First-principles data

r²SCAN with HSE06 band edges gives a dysprosium-for-tin substitution in AlSnSbO6 [P-31c, trigonal] (growth conditions most conducive to defect formation) (remark: further charges may be stable) a formation energy E_f of the defect with charge 0 for a Fermi level at the top of the valence band of 2.00 eV and a formation energy E_f of the defect with charge -1 for a Fermi level at the top of the valence band of 3.17 eV.

r²SCAN with HSE06 band edges predicts that Ge vacancy in Mg2SnGeP4 [I-4] (in the growth that favours it most) has a formation energy E_f of the defect with charge -3 for a Fermi level at the top of the valence band of 8.18 eV and a formation energy E_f of the defect with charge -4 for a Fermi level at the top of the valence band of 10.98 eV.

r²SCAN with HSE06 band edges gives an In atom occupying a Cd lattice site (In_Cd) in ordered Mg0.25Cd0.75O [#47] (site 2t at 0.5 0.5 0.24, in the chemical-potential limit that minimizes its formation energy) (remark: further charges may be stable; Its formation energy is below zero at every Fermi level, so either the crystal takes up this defect in bulk, or a competing phase that would limit it isn't listed) a formation energy E_f of the defect with charge +1 for a Fermi level at the top of the valence band of -2.12 eV and a formation energy E_f of the defect with charge 0 for a Fermi level at the top of the valence band of -0.83 eV.

r²SCAN+rVV10 with HSE06 band edges gives Sb on Se's site in AlSiSe3 [P-31m] (in the growth that favours it most) a formation energy E_f of the defect with charge +1 for a Fermi level at the top of the valence band of 0.53 eV, a formation energy E_f of the defect with charge 0 for a Fermi level at the top of the valence band of 1.65 eV and a formation energy E_f of the defect with charge -1 for a Fermi level at the top of the valence band of 3.18 eV.